DFT results

| crystal | space group | case | theory | calculated E_gap [eV] | observed |
|---|---|---|---|---|---|
| CrMoO4 | Pnc2 | - | r²SCAN+U | 0.7 | - |
| β-lithium metatitanate | C2/c | - | r²SCAN+U | 3.7 | - |
| zinc-blende CdTe | F-43m | at 6 GPa | PBE0 | 2.6 | CdTe (zincblende, F-43m) at ambient pressure: band gap = 1.43 eV (298 K) |
| Nb3In | Pm-3n | - | SCAN | 0.0 | band gap = 0 eV (a metal, no gap) |